Computed values

- CuInSb (I4mm): rVV10 volume of the unit cell (Z = 2) 137.5 Å³, volume per atom 22.91 Å³
- Al2Pt3Co (Cm): EAM (force field) (remark: doubtful: it relaxed to a cell whose proportions differ from the given one's by over 8%) volume of the conventional unit cell (12 atoms) 172.9 Å³, volume per atom 14.41 Å³
- NiP (Cmc21): DFT-r2SCAN cell volume (Z = 12) 293.5 Å³, volume per atom 12.23 Å³
- Zn2BeS2Se (P3m1): DFT-PBE conventional cell volume 116.1 Å³, number of atoms in the cell 6